Calculated properties

r²SCAN+SOC run on Sc3RhAu2 in P4/mmm finished: ΔHf = -0.95 eV/atom
DFT-HSE06 run on yttrium chromate(V) in P21/c finished: computed smallest direct band-gap energy Eg,dir = 2.29 eV
DFT-HSE06 run on K3Cu3P2 in R-3m, at 2 GPa (remark: without LO-TO splitting) finished: highest optical phonon frequency at Γ = 379 cm-1
DFT-r2SCAN run on Sc13Mg2 in P-1 finished: μ0M = 0.22 T, spin polarization at EF = -2 %
DFT-r2SCAN run on Han purple (BaCuSi2O6) in I41/acd, at 600 K finished: phononic part of the thermal conductivity = 1.4 W/m-K, lattice thermal conductivity κl in the absence of isotopic disorder = 1.4 W/m-K, κL at 100 nm grain size = 1.4 W/m-K, thermal diffusivity of the lattice = 0.53 mm²/s, heat capacity at constant volume (Cv) = 2.61 MJ/(m³ K), anharmonic linewidth/frequency (heat-capacity-weighted, %) = 7.0
DFT-r2SCAN run on Ca2IrO4 in I41/acd finished: spin contribution to the total magnetic moment with SOC = 0.13 μB per formula unit
DFT-r2SCAN run on Ca2Mg4Zn3 in C2/m finished: shear modulus of elasticity = 21.3 GPa, E-modulus = 53.8 GPa, Poisson's coefficient ν = 0.26, density = 2.99 g/cc, bulk modulus = 37.3 GPa, universal anisotropic index = 0.48
r²SCAN+rVV10 shifted to the HSE06 gap run on FrAcPo2 in R-3m finished: refractive index at 589 nm (E ⊥ c) = 2.93, refractive index for 589 nm light polarised parallel to the c-axis = 2.75
r²SCAN+D3(BJ) run on HfZrV2Se8 in P2/m, at 4 GPa finished: DOS within ~0.4 eV of EF = 0.392 states/eV per atom, spin polarisation near the Fermi level = 65.04 %, maximum spin magnetic moment on a single atom = 1.421 Bohr magnetons
DFT-r2SCAN run on HfZrGe in P4/mbm finished: average volume per atom = 19.6 Å3/atom
DFT-r2SCAN run on BiPt2O4 in I41/a finished: imaginary dielectric function ε2 (interband only) at 0.5 eV = 52, imaginary dielectric function ε2 (interband only) at 0.75 eV = 11, imaginary dielectric function ε2 (interband only) at 1 eV = 2.6, imaginary dielectric function ε2 (interband only) at 1.25 eV = 3.3, imaginary dielectric function ε2 (interband only) at 1.5 eV = 2.8, imaginary dielectric function ε2 (interband only) at 2 eV = 3.8
DFT-r2SCAN run on Cs4Mg3H10 in Cmce finished: energy spacing of the two uppermost valence bands = 0.00 eV